Calculated properties

Task: estimate the PBEsol result for cubic MnIr₃ [Pm-3m].
Answer: plasma frequency per spin channel 4.2 eV, density of states at the Fermi level per spin 0.47 per eV per atom, electron-phonon coupling strength for carriers of either spin 0.60 and transport EPC parameter in each spin channel 0.59